Calculated properties

RPBE gives the (111) surface of LaRu2B2 [Fddd] (remark: on (111), next to Ru) an activation barrier Ea for dissociating gaseous CH4 on the surface, calculated with the RPBE functional of 0.783 eV and a RPBE transition-state energy for CH4 dissociation of 0.78 eV.